First-principles data

Q: What does r2SCAN's bands fitted to HSE06's (with spin-orbit coupling) give for Cs4 Ga12 Hg1 P4 Sb6 (space group #217) (temperature: 900, bands: hse06, carriers: electrons, doping: 19)?
A: The band-gap energy of the bands employed, from HSE06 with spin-orbit coupling (SOC) is 1.35 eV.

Task: estimate the r2SCAN's bands fitted to HSE06's (with spin-orbit coupling) result for Bi2 K1 Te4 Tl1 (space group #166) (temperature: 600, bands: hse06, carriers: holes, doping: 19).
Answer: band-gap energy of the bands employed, from HSE06 with spin-orbit coupling (SOC) 0.21 eV

Q: What does r2SCAN's bands fitted to HSE06's (with spin-orbit coupling) give for α-Bi₂Te₃ (temperature: 300, bands: hse06, carriers: holes, doping: 19)?
A: The band-gap energy of the bands employed, from HSE06 with spin-orbit coupling (SOC) is 0.09 eV.

Q: What does r2SCAN's bands fitted to HSE06's (with spin-orbit coupling) give for perovskite LaZrO₂N?
A: The band-gap energy of the bands employed, from HSE06 with spin-orbit coupling (SOC) is 2.84 eV.

Q: What does r2SCAN's bands fitted to HSE06's (with spin-orbit coupling) give for AgScSe2 (space group P-3m1)?
A: The band-gap energy of the bands employed, from HSE06 with spin-orbit coupling (SOC) is 1.43 eV.